DFT results

Crystal; Symmetry; Functional; Result
C5H6N2O4; P-1, #2; r2SCAN+D3(BJ); "cell volume 312.9 Å³; number of formula units Z 2"
CdS2SeZn2; I-4m2, #119; optB88-vdW; cell volume V (Z = 2) 279.9 Å³
CdSb4Sn2Zn; I-4, #82; r2SCAN meta-GGA; cell volume V (16 atoms) 531.7 Å³
AuSn4; I41/a, #88; DFT (PBEsol); "unit-cell volume (Z = 4) 504.8 Å³; volume per atom 25.24 Å³"
CoPt; Pm-3m, #221; LAK; "unit cell volume (2 atoms) 29.00 Å³; volume per atom 14.50 Å³"
Si5Sr3; Cmcm, #63; r2SCAN meta-GGA; "conventional cell volume 784.3 Å³; number of formula units Z 4"
CoNiPd2; P-6m2, #187; r2SCAN meta-GGA; unit cell volume (4 atoms) 52.56 Å³
(H3O)2HfF6; P-3m1; r2SCAN+rVV10; "unit cell volume 185.4 Å³; number of formula units Z 1; volume per atom 12.36 Å³"